| Compound | Symmetry | Method | Result |
|---|---|---|---|
| MgHf2Pd9 | P4/mmm | r²SCAN | DOS at E_F with SOC 0.42 per eV per atom |
| cubic Sc-Au-Zn-Ga compound ScAuZnGa | #216 | r²SCAN | DOS at E_F with SOC 0.28 per eV per atom |
| tetragonal SrPd2SnAs (strontium palladium tin arsenide) | #129 | r²SCAN | DOS at E_F with SOC 0.47 per eV per atom |
| YAgTe2 | Amm2 | r2SCAN+rVV10 | DOS at E_F with SOC 0.18 per eV per atom |
| hexagonal Sr-Pt-Zn compound Sr2Pt3Zn | #194 | r²SCAN | DOS at E_F with SOC 0.44 per eV per atom |
| Pt2PdGe | C2/m | r²SCAN | DOS at E_F with SOC 0.15 per eV per atom |
| trigonal Ba3Mn2PuO9 (barium manganese plutonium oxide) | #164 | r2SCAN+U | DOS at E_F with SOC 0.50 per eV per atom |
| tetragonal Ta3B2 (tantalum boride) | #127 | r²SCAN | DOS at E_F with SOC 0.25 per eV per atom; cohesive energy with SOC 7.73 eV per atom |